Computed values

r2SCAN+rVV10 and r2SCAN gives HgAsP [P3m1, No. 156] a highest figure of merit for piezoelectric energy harvesting of 0.18 GPa.